First-principles data

Crystal & Symmetry & Case & Method & Calculated electronic band gap [eV] \\
\hline
FrO$_{8}$SbV$_{2}$ & P$\bar{3}$, trigonal & - & hybrid DFT (HSE06) & 4.45 \\
Cd$_{3}$PbS$_{4}$ & Cm, monoclinic & - & DFT (LDA) & 1.02 \\
EuRu(PO4)2 & C2/m & - & hybrid DFT (HSE06) & 0.00 \\
Ag$_{6}$CsRbTe$_{4}$ & C2/m, monoclinic & uniaxially strained by +0.8% along [001] & DFT (r2SCAN) & 2.04 \\